At the r2SCAN+rVV10 level, Y8SbP3Te4 in R-3m shows an EFG V<sub>zz</sub> (Sb) of 0.95 ×10²¹ V/m², an EFG asymmetry (Sb) of 0.00, a Sb quadrupolar coupling magnitude of 12.4 MHz, a position of the highest-frequency peak in the antimony NQR spectrum of 3.73 MHz, an EFG V<sub>zz</sub> (P) of -0.37 ×10²¹ V/m² and an EFG asymmetry (P) of 0.61.
According to r²SCAN, the 99Ru Mössbauer spectrum of RuCuAl2 in P4/mmm has a Ru isomer shift relative to Ru metal of -0.40 mm/s, a ruthenium nuclear quadrupole coupling e²Qq of 0.29 mm/s, an EFG V<sub>zz</sub> (Ru) of 3.73 ×10²¹ V/m² and an EFG asymmetry (Ru) of 0.00.
At the r2SCAN+U+rVV10 level, NiCl2 in Fd-3m shows a net magnetization of 0.67 μB per atom.
At the r2SCAN+rVV10 level, the intermetallic Y<sub>3</sub>Ru<sub>2</sub>Ni(110) surface in #123 (9.5 Å film) shows an average DOS within approximately ±0.2 eV of the Fermi level of 0.829 states/eV per atom.
At the r²SCAN level, AsFe<sub>2</sub>LaN in #63 shows a C<sub>44</sub> of 74.8 GPa, a C<sub>55</sub> of 79.1 GPa and a C<sub>66</sub> of 76.9 GPa.
According to r²SCAN, Sc6Ru5As in Immm has a first-neighbor distance r(Sc–Ru) of 2.73 Å and a first-neighbor distance r(Sc–As) of 2.84 Å.
According to r²SCAN, intermetallic Zr<sub>2</sub>IrPd in #38 has a Drude plasma energy ħΩ_p of 3.96 eV, a Fermi velocity v<sub>F</sub> (rms) of 3.66 ×10⁵ m/s, an electrical resistivity times electron MFP of 12.7 ×10⁻¹⁶ Ω m², a lowest plasma frequency ω<sub>p</sub> of 3.31 eV, a largest principal value of ω<sub>p</sub> of 4.29 eV and a resistivity–mean free path product along the best axis of 11.3 ×10⁻¹⁶ Ω m².
According to PET-OMAD-S (machine-learned potential), intermetallic Ca<sub>2</sub>CdAl<sub>7</sub> in #99 has a lowest optical phonon frequency at Γ (imaginary shown as negative) of 58.51 cm-1.
According to HSE, B<sub>2</sub>Ba<sub>2</sub>O<sub>6</sub>Sr in #12 has an electronic contribution to the dielectric constant of 3.06, a refractive index of 1.75, a birefringence magnitude of 0.098, a below-bandgap Fresnel reflectance of 0.074 and an optical polarizability of 15.7 Å³ per formula unit.
According to PET-OMAD-S (machine-learned potential), L21 Cu<sub>2</sub>InZr (at 2 GPa) has a polycrystalline longitudinal sound velocity of 4.707 km s⁻¹, an isotropic aggregate V<sub>S</sub> of 2.375 km s⁻¹ and a Debye temperature Θ<sub>D</sub> from the average sound velocity of 316.7 K.
According to r2SCAN+rVV10 with HSE06 band edges, the SrAgP(0001) [P6<sub>3</sub>/mmc]/CaMoO<sub>4</sub>(112) [I4<sub>1</sub>/a] heterojunction has a ΔE<sub>v</sub> (SrAgP relative to CaMoO<sub>4</sub>) of 4.61 eV and a ΔE<sub>c</sub> (SrAgP relative to CaMoO<sub>4</sub>) of 0.74 eV.
According to r²SCAN, ordered Sr<sub>0.5</sub>Ca<sub>0.5</sub>Mg<sub>2</sub>Pt in #38 has an electronic density of states N(E<sub>F</sub>) with SO coupling of 0.53 per eV per atom.
At the r2SCAN+U level, Ca<sub>2</sub>ZrWO<sub>6</sub> (calcium zirconium tungsten oxide) in #14 shows a B<sub>0</sub> of 171 GPa.
At the r²SCAN level, C36 HfFe2 in P63/mmc shows a ⟨V<sub>Bader</sub>⟩(Hf) of 14.5 Å³ and a ⟨V<sub>Bader</sub>⟩(Fe) of 14.6 Å³.
According to r²SCAN, NiCu2Zn in C2/m has a Cu quadrupolar coupling magnitude of 2.25 MHz, a position of the highest-frequency peak in the copper NQR spectrum of 1.14 MHz, an EFG V<sub>zz</sub> (Zn) of -3.09 ×10²¹ V/m², an EFG asymmetry (Zn) of 0.28, a Zn quadrupolar coupling magnitude of 9.13 MHz and a position of the highest-frequency peak in the zinc NQR spectrum of 2.70 MHz.
At the r²SCAN level, Sc6FeCo in I4/mmm shows a μ_Fe of 1.62 Bohr magnetons and a μ_Co of 1.34 Bohr magnetons.
At the r²SCAN level, intermetallic La<sub>4</sub>Ni<sub>2</sub>Ga<sub>5</sub> in #10 shows an unscreened Drude plasma energy of 2.40 eV, a lowest of the three principal unscreened plasma energies of 2.22 eV, a lowest-energy plasmon of 12.53 eV, a quasi-static Q<sub>LSPR</sub> (−ε<sub>1</sub>/ε<sub>2</sub>) at 633 nm of 0.06, a percentage of solar radiation absorbed by an opaque slab of 41 % and a VLT (10 nm film) of 22 %.
According to r²SCAN, half-Heusler RuTeZr (+2.4% uniaxial strain along [111]) has a volume of 21.0 Å³/atom.
At the r²SCAN level, HoCd3 in Cmcm shows a L* of 81, a CIELAB a* of 1, a yellowness (b*) of 5 and a CIELAB chroma of 5.
At the r2SCAN+rVV10 level, C<sub>8</sub>H<sub>16</sub>N<sub>2</sub>O<sub>12</sub>Se<sub>2</sub>V<sub>2</sub> in #2 shows a pressure derivative of the band gap of -59.8 meV/GPa, a computed volume deformation potential of the band gap a<sub>V</sub> of 1.40 eV, a computed direct band gap deformation potential ∂E<sub>g</sub>,dir/∂ln V of 1.34 eV, a log-log slope of magnetic moment versus volume of 0.10 and a B of 23.5 GPa.
At the r²SCAN level, C<sub>2</sub>P<sub>2</sub>Ti<sub>3</sub>V in #156 shows a shear elastic modulus of 139 GPa, an E-modulus of 341 GPa, a lateral contraction ratio ν of 0.22, a mass density of 4.79 g cm⁻³, a B of 203 GPa and a universal anisotropy index A^U of 0.39.
According to PET-MAD-S 1.6 (machine-learned potential), a neutral vanadium antisite on the niobium site in intermetallic NbV<sub>2</sub>Ga<sub>2</sub> in #127 (30-atom cell, from the pure elements) has a ΔE<sub>f</sub> of 0.42 eV.
According to r²SCAN, a film of Ru<sub>3</sub>Mg on amorphous ZrO<sub>2</sub> (remark: a learned potential made the glass; this method failed a lab check: effective work function on HfO₂) has an effective work function (EWF) of 3.821 eV.
According to r2SCAN with HSE06 band edges, a vacant magnesium site (Va<sub>Mg</sub>) in trirutile-type Bi<sub>2</sub>MgO<sub>6</sub> (remark: further charges may be stable) has a (2+/+) level relative to the valence band maximum of 0.94 eV and a (2+/+) level's depth below the conduction band minimum of 0.10 eV.